## CaGd4ON4 (I4/m)
r2SCAN results
TC: 30 K
magnetic ordering temperature in the mean-field approximation: 40 K
paramagnetic Curie temperature θp: 40 K
energy width of the spin-wave spectrum: 4.7 meV
spin-wave stiffness coefficient: 5.9 meV Å²
exchange stiffness: 0.44 pJ/m

## CoFeF6 (P-1)
r2SCAN+U results
TC: 406 K
magnetic ordering temperature in the mean-field approximation: 567 K
paramagnetic Curie temperature θp: -580 K
energy width of the spin-wave spectrum: 75 meV
spin-wave stiffness coefficient: 1240 meV Å²
exchange stiffness: 5.0 pJ/m

## SrCrF6 (R-3, No. 148)
r2SCAN+U results
TC: 2.1 K
magnetic ordering temperature in the mean-field approximation: 2.7 K
paramagnetic Curie temperature θp: 2.7 K
energy width of the spin-wave spectrum: 0.94 meV
spin-wave stiffness coefficient: 3.5 meV Å²
exchange stiffness: 0.02 pJ/m

## Ac3Ni2GaO9 (P-3m1, No. 164)
r2SCAN results
TC: 378 K
magnetic ordering temperature in the mean-field approximation: 841 K
paramagnetic Curie temperature θp: 841 K
energy width of the spin-wave spectrum: 1000 meV